Computed values

With r²SCAN, we obtain for Zr2Mo2C3 in C2/m a SC gap of 0.29 meV, a relative spread of the superconducting gap of 38 %, a London penetration depth λ<sub>L</sub> of 60 nm, a SC coherence length (ξ) of 210 nm, a renormalized Sommerfeld coefficient γ<sub>0</sub>(1 + λ<sub>ep</sub>) of 10 mJ/(K² mol of formula units) and a spin-summed Fermi-level DOS of 0.42 per eV per atom.
Calculations on trigonal PuRb<sub>2</sub>Cs<sub>3</sub>F<sub>9</sub> in P-3m1, no. 164 with r²SCAN yield a distance to the convex hull of 54 meV atom⁻¹, a crystal binding energy relative to isolated atoms of 4.22 eV/atom, a theoretical density of 4.31 g/cm³ and a SOC-corrected formation energy of -3.251 eV/atom.
Calculations on monoclinic MoPb<sub>3</sub>O<sub>6</sub> in C2/m, no. 12 ((001) biaxial strain, ε<sub>∥</sub> = -3%, ε<sub>⊥</sub> = 0) with PET-MAD-S 1.6 (machine-learned potential) yield an E(ε) − E(0) of 18.37 meV atom⁻¹ and a mean in-plane normal stress in the tension-positive convention of -6.763 GPa.
With r²SCAN, we obtain for monoclinic Al<sub>2</sub>Zn<sub>5</sub>Ag<sub>4</sub> in P2/m, no. 10 an average volume per atom of 16.4 Å³ per atom.
Calculations on the (221) surface plane of cubic Rh<sub>3</sub>HfB in Pm-3m, no. 221 with r²SCAN yield a WF of 4.49 eV.
With r²SCAN, we obtain for La7Mg in Fm-3m a stiffness matrix element C<sub>11</sub> of 37.5 GPa, a stiffness matrix element C<sub>12</sub> of 20.3 GPa and a stiffness matrix element C<sub>44</sub> of 27.8 GPa.
Calculations on orthorhombic Ag<sub>2</sub>La in Imma, no. 74 with r²SCAN yield a La-projected mean phonon frequency of 78 cm-1 and an Ag-projected mean phonon frequency of 95 cm-1.
Calculations on monoclinic Ga<sub>2</sub>MgTe<sub>2</sub>Se<sub>2</sub> in C2, no. 5 with r²SCAN+rVV10 yield a theoretical density of 4.80 g/cm³ and a crystal binding energy relative to isolated atoms of 3.35 eV/atom.
Calculations on trigonal Ca<sub>2</sub>SrO<sub>3</sub> in P-3m1, no. 164 (under 12 GPa pressure) with GGA-PBEsol yield a min. optical phonon freq. at Γ (imag. as negative) of 140.3 cm-1, an average high-frequency dielectric constant of 3.954, a static refractive index n(0) averaged over directions of 1.988 and an extraordinary minus ordinary refractive index of 0.003.
With SevenNet-0 (machine-learned potential), we obtain for hexagonal GOS a min. optical phonon freq. at Γ (imag. as negative) of 93.19 cm-1.
Calculations on Ge at the Fe position in cubic FeBaO<sub>3</sub> in Pm-3m, no. 221 (1/7 substitution) with r²SCAN yield a density of states within about 0.4 eV of the Fermi energy of 0.081 states/eV per atom, a spin polarisation near the Fermi level of 32.09 % and a total spin moment per cell of 24 Bohr magnetons.
With HSE, we obtain for cubic ScB<sub>3</sub>H<sub>12</sub> in Fm-3c, no. 226 a theoretical minimum direct band gap of 4.93 eV and a theoretical band gap with SOC of 4.92 eV.
With r²SCAN, we obtain for monoclinic potassium thorium phosphate in C2/c, no. 15 a hole effective mass along [010] of 2.0 m₀, a hole effective mass at 2 degrees from the crystallographic c direction of 5.4 m₀ and a hole effective mass at 2° from the a* axis of 46 m₀.
With r²SCAN with HSE06 band edges, we obtain for C on N's site in Ga3AlN4 in Cm (site 2a at 0.44 0 0.77, in the growth that favours it most) a charge-state 0 formation energy (E<sub>F</sub> at the VB maximum) of 2.63 eV and a charge-state -1 formation energy (E<sub>F</sub> at the VB maximum) of 3.85 eV.
Calculations on rhombohedral ZrBi<sub>2</sub>CaO<sub>6</sub> in R3, no. 146 with r²SCAN yield a hydrostatic pressure coefficient of the energy gap of -9.9 meV/GPa, a theoretical dE_g/d ln V of 0.63 eV, a theoretical direct-gap volume deformation potential a<sub>V</sub> of 0.88 eV and a bulk modulus under hydrostatic loading of 62.9 GPa.
Calculations on orthorhombic CuPt<sub>2</sub>Hf in Pmmn, no. 59 with r²SCAN yield a density of states at the Fermi energy including spin-orbit interaction of 0.38 per eV per atom and a SOC-corrected cohesive energy of 5.96 eV/atom.